Simulation summary

At the r2SCAN+rVV10 level, KNaCa2Cl6 (R3) shows a VB1–VB2 splitting of 0.00 eV.
According to r2SCAN+U, trigonal InRhPuO6 (P-31c) has a magnetic moment of 0.00 Bohr magnetons per atom.
According to r²SCAN, orthorhombic MnCoB2 (Pmc2_1) has a 450 nm reflectance of 49 %, a 550 nm reflectance of 56 %, a 633 nm reflectance of 58 % and a 650 nm reflectance of 58 %.
At the r2SCAN+D4 level, perovskite yttrium orthoferrite (remark: in its own antiferromagnetic order) shows a magnetic moment of 0.00 Bohr magnetons per atom.
According to HSE06, tetragonal V4MoC4 (I4/m) has an atomic volume of 9.8 Å³ per atom.
According to r²SCAN, tetragonal Pd7PbP2 (I4/mmm) ((001) biaxial strain, ε = -1.2%) has a strain-induced change in total energy of 4.092 meV per atom and a mean in-plane stress σ_∥ (positive = tensile) of -3.368 GPa.
According to r²SCAN, SrPt2In2 (C2/m) has an interband part of Im ε(ω) at a photon energy of 0.5 eV of 69, an interband part of Im ε(ω) at a photon energy of 0.75 eV of 61, an interband part of Im ε(ω) at a photon energy of 1 eV of 37, an interband part of Im ε(ω) at a photon energy of 1.25 eV of 28, an interband part of Im ε(ω) at a photon energy of 1.5 eV of 20 and an interband part of Im ε(ω) at a photon energy of 2 eV of 15.
According to r2SCAN+rVV10, triclinic C12H11CdCl2N5O3 (P-1) has a shear modulus G of 7.8 GPa, a Young's modulus of elasticity of 20.3 GPa, a Poisson ratio of 0.30, a density of 2.06 g/cm^3, a bulk modulus B of 15.3 GPa and an A_U of 5.1.